At the PBE level, Pt<sub>2</sub>Pd<sub>2</sub>Si<sub>3</sub>Ge [No. 6] shows a cell volume (8 atoms) of 124.8 Å³.
At the LDA level, GeSe [Cmcm] shows a conventional cell volume of 167.8 Å³ and a number of atoms in the cell of 8.
According to PBEsol, LaMoO<sub>4</sub> [No. 141] has a volume of the conventional unit cell of 381.7 Å³ and a number of formula units Z of 4.
At the PBEsol level, SbInO<sub>3</sub> [No. 62] shows a unit cell volume (20 atoms) of 266.2 Å³ and a volume per atom of 13.31 Å³.